Simulation summary

Calculations on rhombohedral perovskite AlBiO3 with r²SCAN+rVV10 yield a conventional cell volume (hexagonal axes) of 329.7 Å³, a number of formula units Z of 6 and a volume per atom of 10.99 Å³.
With r2SCAN, we obtain for Fe3Mn3Si2 (R3m) a conventional cell volume (hexagonal axes) of 285.8 Å³ and a number of atoms in the cell of 24.
With PET-OMat-S (machine-learned potential), we obtain for Al4Ni (I4/m) a conventional cell volume (10 atoms) of 145.7 Å³ and a volume per atom of 14.57 Å³.
Calculations on RhYH4 (C2/m) with r2SCAN yield a conventional cell volume (12 atoms) of 111.5 Å³.